{"formula": "Ag2HgSnTe2Se2", "sg": "C2", "xc": "r²SCAN+rVV10", "cell volume [Å³]": 486.2, "number of atoms in the cell": 16, "volume per atom [Å³]": 30.39}
{"formula": "Na2BF3(BF4)2", "sg": "P1", "xc": "DFT (r2SCAN)", "cell volume [Å³]": 206.6, "number of formula units Z": 1}
{"formula": "Hg3STe2", "sg": "Imm2", "xc": "B1WC", "cell volume (Z = 2) [Å³]": 370.8, "volume per atom [Å³]": 30.90}
{"formula": "La2Pt2O3N", "sg": "Fmmm", "xc": "r²SCAN+rVV10", "cell volume [Å³]": 461.3, "number of atoms in the cell": 32}
{"formula": "GaAl5", "sg": "P-6m2", "xc": "r²SCAN+SOC", "cell volume [Å³]": 97.40, "number of formula units Z": 1, "volume per atom [Å³]": 16.23}
{"formula": "SrCaRuTaO6", "sg": "F-43m", "xc": "DFT (PBEsol)", "cell volume [Å³]": 491.1, "number of formula units Z": 4}
{"formula": "Zn3Te2Se", "sg": "P3m1", "xc": "r²SCAN+rVV10", "cell volume (6 atoms) [Å³]": 157.2, "volume per atom [Å³]": 26.20}
{"formula": "BaCaZrTiO6", "sg": "P4mm", "xc": "DFT (PBEsol)", "cell volume [Å³]": 133.9, "number of atoms in the cell": 10}
{"formula": "InAlB2Sb2P2", "sg": "Pmm2", "xc": "hybrid DFT (HSE06)", "cell volume [Å³]": 157.7, "number of formula units Z": 1, "volume per atom [Å³]": 19.72}
{"formula": "FrAsSe3", "sg": "P21", "xc": "r²SCAN+rVV10", "cell volume (10 atoms) [Å³]": 343.4}
{"formula": "PtAl4", "sg": "Ccce", "xc": "revTPSS", "cell volume [Å³]": 345.5, "number of formula units Z": 4, "volume per atom [Å³]": 17.28}
{"formula": "Sc2AlHg", "sg": "Fm-3m", "xc": "hybrid DFT (HSE06)", "cell volume [Å³]": 330.3, "number of atoms in the cell": 16}
{"formula": "SiGe", "sg": "P63/mmc", "xc": "DFT-LDA", "cell volume [Å³]": 68.83, "number of formula units Z": 2, "volume per atom [Å³]": 17.21}
{"formula": "TaMoRu3Rh3", "sg": "P-6m2", "xc": "PET-OMAD-S (machine-learned potential)", "cell volume [Å³]": 111.7, "number of formula units Z": 1, "volume per atom [Å³]": 13.96}
{"formula": "RbKPdBr3Cl", "sg": "Pm", "xc": "hybrid DFT (HSE06)", "cell volume [Å³]": 250.5, "number of formula units Z": 1}
{"formula": "SnSSe", "sg": "P2/m", "xc": "r²SCAN+D3(BJ)", "cell volume [Å³]": 296.9, "number of atoms in the cell": 12}
{"formula": "LiYPdSn", "sg": "F-43m", "xc": "SevenNet-0 (machine-learned potential)", "cell volume (16 atoms) [Å³]": 305.4}
{"formula": "SiAs2", "sg": "P-31m", "xc": "r²SCAN+rVV10", "cell volume (24 atoms) [Å³]": 534.0}
{"formula": "Mg3TiO5", "sg": "C2/m", "xc": "DFT (r2SCAN)", "cell volume (36 atoms) [Å³]": 371.2}
{"formula": "Ge2Si", "sg": "P3m1", "xc": "DFT (PBEsol)", "cell volume [Å³]": 262.9, "number of atoms in the cell": 12, "volume per atom [Å³]": 21.91}
{"formula": "PdPtNi2Si4", "sg": "Pm", "xc": "DFT (PBEsol)", "cell volume [Å³]": 107.2, "number of formula units Z": 1}
{"formula": "SrBiCuS3", "sg": "P21/m", "xc": "DFT (r2SCAN)", "cell volume (12 atoms) [Å³]": 284.6}
{"formula": "Heusler Co2MnGe", "xc": "DFT (PBE)", "cell volume [Å³]": 188.3, "number of formula units Z": 4}
{"formula": "LaSb2As3", "sg": "P-6m2", "xc": "DFT-LDA", "cell volume (Z = 1) [Å³]": 151.8}